Computed values

We ran DFT (r2SCAN) on Ba2ZnIn4Ge3 (space group P-4m2) and found that its d$_{NN}$(In–Ge) is 2.74 Å, its d$_{NN}$(Zn–In) is 2.80 Å and its d$_{NN}$(Ba–Zn) is 3.56 Å.
We ran DFT (r2SCAN) on LaMgIrO$_6$ (space group P312, trigonal) and found that its bulk resistivity times mean free path along the axis where the product is largest is 62.6 ×10⁻¹⁶ Ω m² and its spin polarization P of the electric current is 100 %.
When Zr$_5$VAu$_2$ (space group P$\bar{4}$m2, tetragonal) is calculated with DFT (r2SCAN), the N(E$_F$) with SOC is 0.57 per eV per atom.
We ran anisotropic Eliashberg theory in r²SCAN on La$_2$SnSe (space group P4/mmm, tetragonal) and found that its anisotropic Eliashberg T$_c$ (r2SCAN) is 0.0 K.
When a P interstitial in In$_7$GaP$_8$ (space group F$\bar{4}$3m, cubic) is calculated with r²SCAN+rVV10 with HSE06 band edges, the E$_{ZPL}$ (hole capture, initial charge 0) is 0.74 eV and the relaxation energy for hole capture in charge state 0 is 0.66 eV.
We ran DFT (r2SCAN) on Cu$_3$Pb (space group Pmmn, orthorhombic) and found that its bulk modulus is 81 GPa.
When Ta5Pd2 (space group I4/mmm) is calculated with DFT-PBEsol, the V/N is 16.8 Å³ per atom.
When YPS4 (space group P-1) is calculated with r²SCAN+rVV10, the bulk-to-shear modulus ratio is 1.84, the speed of sound (longitudinal) is 3.67 km s⁻¹, the transverse elastic wave velocity v$_t$ is 2.06 km s⁻¹, the Debye velocity is 2.29 km s⁻¹, the T$_D$ is 237 K and the minimal lattice thermal conductivity (k$_{min}$) is 0.53 W/m-K.